Computed values

## CaSnGe [Cmcm]
DFT-r2SCAN results
DOS at the Fermi level: 0.41 per eV per atom

## Mg2GaSbN4 [Pmn21], point defect Vac_Sb
DD-RSH-CAM results
trap level E_t − E_v (3+/2+): 1.82 eV
trap depth E_c − E_t (3+/2+): 1.41 eV
trap level E_t − E_v (2+/+): 2.06 eV
trap depth E_c − E_t (2+/+): 1.16 eV
trap level E_t − E_v (+/0): 2.48 eV
trap depth E_c − E_t (+/0): 0.74 eV

## Ti2Mn4Al3C3 [C2/c]
DFT-r2SCAN results
PDOS(E_F) of titanium 3d orbitals per eV per atom of Ti: 0.56
PDOS(E_F) of manganese 3d orbitals per eV per atom of Mn: 0.69
PDOS(E_F) of aluminum 3p orbitals per eV per atom of Al: 0.12
PDOS(E_F) of carbon 2p orbitals per eV per atom of C: 0.11

## TaNi5Pt6 [Cmmm]
r²SCAN with spin–orbit coupling results
MAE per unit volume: 1.73 MJ/m³
magnetocrystalline anisotropy energy: 0.35 meV per magnetic atom
magnetic anisotropy field H_K: 13 T
κ (magnetic hardness): 4.56
theoretical (BH)_max: 21 kJ/m³
spin-only saturation magnetization μ₀M_s: 0.32 T

## RbK2ZnCl5 [I4/mcm]
r²SCAN+rVV10 results
EFG tensor eigenvalue V_zz for Rb: -2.15 ×10²¹ V/m²
η of the EFG at Rb: 0.00
magnitude of the Rb quadrupole coupling constant: 6.93 MHz
highest-frequency Rb NQR line: 3.47 MHz
EFG tensor eigenvalue V_zz for K: -1.70 ×10²¹ V/m²
η of the EFG at K: 0.05

## ZnGa2SiAs4 [I-42m]
Boltzmann equation in r²SCAN results
wave-like tunneling fraction of the lattice thermal conductivity at 300 K from the Boltzmann transport equation with r2SCAN: 0.46 %
ratio of κ_L in the most conductive direction to that in the least conductive at 300 K (Boltzmann transport, r²SCAN): 1.03
lattice thermal conductivity along the least conductive direction at 300 K (BTE, r2SCAN): 24.34 W/m-K
average phonon broadening relative to mode frequency at 300 K from the BTE with the r2SCAN functional: 0.45 %
average κ_L (r2SCAN, 300 K): 24.8 W/m-K

## Mn2P4O13 [C2221]
r²SCAN+U results
conduction-band effective mass along b: 3.6 m₀
electron effective mass along c: 5.0 m₀

## SrRh2Si2 [Fddd]
DFT-r2SCAN results
Im ε_inter at ħω = 3 eV: 8.3
Im ε_inter at ħω = 5 eV: 5.8

## Cu3Sn (100) (Pmmn)/AgYTe2 (100) (P-421m) interface
r²SCAN+rVV10 results
minimum interfacial distance: 2.54 Å
interface dipole potential step ΔV: -0.66 eV

## α-lithium nitride
r²SCAN+rVV10 results
formation enthalpy: -0.46 eV per atom
measured: formation enthalpy -165 kJ/mol (298 K)

## ScPd5Sn [P4/mmm]
DFT-r2SCAN results
N(E_F) including spin-orbit coupling: 0.22 per eV per atom

## LiTl2MoF6 [Fm-3m]
r²SCAN+U results
elastic modulus c11: 66.3 GPa
elastic modulus c12: 45.1 GPa
elastic modulus c44: 26.0 GPa

## LaNi3 [R-3m]
DFT-r2SCAN results
net spin moment: 0.07 μ_B/atom

## Pt3Ge [Imma]
DFT-r2SCAN results
volumetric mass density: 17.8 g/cm³

## Cs2PbCl5Br [I4mm]
PBEsol+D3 results
volume: 31.5 A^3/atom

## Y2MgNi16 [R3m]
DFT-r2SCAN results
r2SCAN work of adhesion W_ad to α-Al₂O₃(0001): 1.84 J/m^2
W_adh/(2γ_film) on a sapphire(0001) substrate calculated with r²SCAN: 0.46